## CaGe [No. 63], gap: HSE06, wavelength: 300, period: 100, width: 30, height: 150
r²SCAN, with independent particles results
film RI at 300 nm: 2.11
300 nm k value of the film: 2.35